DFT results

At the DFT (r2SCAN) level, Zr2CoZn (P4/mmm) shows a λ at the reflectance dip of 420 nm and a dip reflectivity R_dip of 45 %.
According to DFT (r2SCAN), Au3Sn2Sb (C2/c, No. 15) has a λ at the reflectance dip of 390 nm and a dip reflectivity R_dip of 49 %.